crystal, symmetry, system, theory, remark, result
monoclinic SmTiO₃Cl, "C2/m, No. 12", negative charge carriers (e⁻), DFT-HSE06, "The electrons are so heavy that they may hop rather than move in bands, which the calculation assumes", Seebeck coefficient at 900 K (doping 1e+18 per cm³) -806 μV/K; Seebeck coefficient at 900 K (doping 1e+19 per cm³) -608 μV/K; Seebeck coefficient at 900 K (doping 1e+20 per cm³) -410 μV/K; Seebeck coefficient at 900 K (doping 1e+21 per cm³) -208 μV/K
rhombohedral Rb₃CrCl₆, "R3̄c, No. 167", -, r²SCAN+U+rVV10, -, volume 31 Å³/atom
Cu2GaAlSe2S2, C2, "(110) surface, ending in Cu over S, Cu, Se and Al, from the bulk band edges", DFT-r2SCAN, -, surface ionization energy 5.2 eV
orthorhombic MgNbB₄, "Pmma, No. 51", (210) slab, DFT-r2SCAN, -, surface energy 2.5 J/m2
tetragonal Zr₄MnPd₃, "P4/mmm, No. 123", -, DFT-r2SCAN, -, energy of formation -0.5 eV/atom
cubic Y₄MgGa₁₂, "Im3̄m, No. 229", -, DFT-r2SCAN, -, energy of formation -0.5 eV/atom
tetragonal Nb₂Rh₂GaSb, "I4̄2d, No. 122", positive charge carriers (holes), r²SCAN with spin–orbit coupling, "The undoped crystal's own electrons and holes change the coefficient by 10 μV/K or more up to 10¹⁸ per cm³ at 600 K and up to 10¹⁹ at 900 K, and the second set's often at heavier doping and lower temperature too. Those values, of which some even have their sign reversed, hang on the gap, and on giving electrons and holes the same relaxation time. HSE06 gives these bands a gap of 0.91 eV", Seebeck coefficient at 300 K (doping 1e+18 per cm³) 479 μV/K; Seebeck coefficient at 300 K (doping 1e+19 per cm³) 284 μV/K; Seebeck coefficient at 300 K (doping 1e+20 per cm³) 118 μV/K; Seebeck coefficient at 300 K (doping 1e+21 per cm³) 56 μV/K
orthorhombic YCoO₃ (yttrium orthocobaltite), "Pnma, No. 62", interstitial cobalt, r²SCAN with HSE06 band edges, further charges may be stable, unpaired electrons (charge +3) 0.00; unpaired electrons (charge +2) 3; unpaired electrons (charge +1) 4
W5Mo3, P4/mmm, -, DFT-r2SCAN, -, absorption of a small sphere in water (400 to 700 nm) 9.6 μm²/μm³; absorption of a small sphere in water (700 to 1350 nm) 5.3 μm²/μm³
cubic MgCu₂Al, "Fm3̄m, No. 225", -, DFT-r2SCAN, -, interband ε2 (0.5 eV) 20; interband ε2 (0.75 eV) 7.9; interband ε2 (1 eV) 11; interband ε2 (1.25 eV) 10; interband ε2 (1.5 eV) 7.7; interband ε2 (2 eV) 36
orthorhombic Na₂LaReN₄, "Pmn2₁, No. 31", -, DFT-r2SCAN, -, energy above hull 0.0 meV/atom; cohesive energy 4.89 eV/atom; density 5.23 g/cm³; formation energy with spin-orbit coupling -0.787 eV/atom
tetragonal Ti₄FeSi, "P4/mcc, No. 124", -, DFT-r2SCAN, -, plasma frequency 1.63 eV; rms Fermi velocity 1.59 ×10⁵ m/s; resistivity times mean free path 33.2 ×10⁻¹⁶ Ω m²; lowest plasma frequency 1.23 eV; highest plasma frequency 2.22 eV; resistivity times mean free path along best axis 21.1 ×10⁻¹⁶ Ω m²
Co₃₉Fe₂₁Zr₁₇B₂₃ glass (at.%), -, -, DFT-r2SCAN, a learned potential made the glass, density 7.492 g/cm³; formation energy -0.118 eV/atom
CaPd5Sn, P4/mmm, -, DFT-r2SCAN, -, shear modulus 35.7 GPa; Young's modulus 97.2 GPa; Poisson ratio 0.36; density 9.11 g/cm³; hydrostatic bulk modulus 117 GPa; universal anisotropy index 1.1
tetragonal Cu₂GaAlS₄, "I4̄, No. 82", -3% uniaxial strain along [110], GLLB-SC, -, theoretical smallest direct gap 2.985 eV
hexagonal FeCo₅Ge₃, "P6₃/mcm, No. 193", (101̄0) slab, RPBE, -, adsorption energy of C by RPBE 2.36 eV
tetragonal AgMgVO₄, "I4̄, No. 82", -, DFT-r2SCAN, -, highest polar longitudinal frequency 914 cm-1
Ni2Sn3, R-3c, -, DFT-r2SCAN, elastically unstable, elastic constant (C11) 91.0 GPa; elastic constant (C12) 107 GPa; elastic constant (C13) 80.7 GPa; elastic constant (C33) 122 GPa; elastic constant (C44) 42.6 GPa; elastic constant (C14) 15.1 GPa
HfZr5Rh6, C2/m, -, DFT-r2SCAN, -, states at Fermi level with spin-orbit coupling 0.42 per eV per atom; cohesive energy with spin-orbit coupling 6.36 eV/atom
rhombohedral Ga₄Bi₃As, "R3m, No. 160", -, r²SCAN+rVV10, -, field gradient Vzz (As) -6.78 ×10²¹ V/m²; field gradient's asymmetry (As) 0.00; quadrupole coupling size (As) 51.0 MHz; highest NQR line (As) 25.5 MHz
orthorhombic Cu₂GeSe₂Te, "Imm2, No. 44", -, PET-OMAD-S (machine-learned potential), -, lowest optical phonon at the zone centre (negative if imaginary) 48.89 cm⁻¹
monoclinic Dy₃SbO₃, "C2/m, No. 12", -, DFT-r2SCAN, -, highest polar longitudinal frequency 585 cm-1
Ba3Pt7Al2, R-3m, -, DFT-r2SCAN, "metallic, and in good metals electrons carry most of the heat", bulk over shear modulus 2.52; longitudinal sound speed 3.67 km/s; transverse sound speed 1.87 km/s; mean sound speed 2.10 km/s; Debye temperature 229 K; minimum lattice thermal conductivity 0.55 W/(m K)
cubic Ru₂ZrGe, "Fm3̄m, No. 225", at 300 K, DFT-r2SCAN, -, lattice thermal conductivity 18 W/(m K); isotopically pure lattice thermal conductivity 23 W/(m K); lattice thermal conductivity in 100 nm grains 13 W/(m K); lattice thermal diffusivity 7.2 mm²/s; isochoric heat capacity 2.55 MJ/(m³ K); heat capacity weighted anharmonic linewidth percent of frequency 0.36